{"compound": "cubic SrZrO3", "space_group": "Pm-3m", "method": "r²SCAN", "volume of the conventional unit cell [Å³]": 71.50, "number of atoms in the cell": 5, "volume per atom [Å³]": 14.30}